Computed values

AM05 gives ThCr2Si2-type LaCo₂P₂ (space group I4/mmm, tetragonal) a unit cell volume of 154.0 Å³ and a number of atoms in the cell of 10.
SevenNet-0 (machine-learned potential) gives hexagonal IrCu₇ (space group P6̄m2, hexagonal) a unit-cell volume of 108.1 Å³, a number of formula units Z of 1 and a volume per atom of 13.52 Å³.